Computed values

Calculations on Ga5AsSb4 (I-4m2) with MACE-MPA-0 (machine-learned potential) yield a conventional cell volume of 571.5 Å³ and a number of formula units Z of 2.

With r²SCAN, we obtain for BaZrP$_2$ (R$\bar{3}$m) a unit-cell volume (hexagonal axes, 12 atoms) of 299.9 Å³.

With r²SCAN, we obtain for In$_2$GaAlSe$_4$ (C2) a volume of the conventional unit cell (16 atoms) of 448.9 Å³.

With r2SCAN+rVV10, we obtain for GdPSe$_2$S$_2$ (P$\bar{1}$) a unit cell volume (Z = 2) of 300.0 Å³.